Computed values

Task: estimate the SevenNet-l3i5 (machine-learned potential) result for KPS3 (space group Immm).
Answer: formation energy -0.69 eV per atom

Task: estimate the HSE06 result for Zr3HfC (space group No. 221) (remark: doubtful: it includes the strain energy of another functional's geometry).
Answer: formation energy -0.28 eV per atom

Q: What does TPSS give for carbon diselenide (CSe2) (space group No. 194) (remark: doubtful: it includes the strain energy of another functional's geometry)?
A: The formation energy is 1.51 eV per atom.

Task: estimate the r2SCAN result for CuHoS2 (space group No. 62).
Answer: formation energy -1.61 eV per atom

Task: estimate the SOGGA result for Ta2Nb5V5 (space group P2/m) (1 + 1 superlattice).
Answer: formation energy 0.08 eV per atom

Task: estimate the r2SCAN result for Re2PuSiC (space group No. 63).
Answer: formation energy -0.42 eV per atom

Q: What does PBEsol give for Al3In2P4As (space group No. 44)?
A: The formation energy is -0.41 eV per atom.

Experiment gives SnTe (NaCl structure (B1), Fm-3m) a formation enthalpy of -61.2 kJ/mol (298 K).
Q: What does r2SCAN+rVV10 give for SnTe (space group Cmcm)?
A: The formation energy is -0.26 eV per atom.

Task: estimate the PBEsol result for Pd2Ba2TeSe (space group No. 12).
Answer: formation energy -1.23 eV per atom

Task: estimate the AM05 result for CaCdSe2 (space group R-3m).
Answer: formation energy -1.28 eV per atom

Q: What does LDA give for Pt2MnTa (space group No. 139) (remark: doubtful: it includes the strain energy of another functional's geometry)?
A: The formation energy is -0.52 eV per atom.

Q: What does r2SCAN give for Zn3AgMn (space group No. 63)?
A: The formation energy is -0.08 eV per atom.

Q: What does r2SCAN give for zinc zirconate (ZnZrO3) (space group No. 148)?
A: The formation energy is -2.77 eV per atom.

Task: estimate the r2SCAN result for Au3Nb12Ta (space group No. 47).
Answer: formation energy -0.12 eV per atom

Task: estimate the revTPSS result for NbSn3N (space group No. 221).
Answer: formation energy 0.48 eV per atom

Task: estimate the PBEsol result for Ga2CuLiSe4 (space group No. 121).
Answer: formation energy -0.65 eV per atom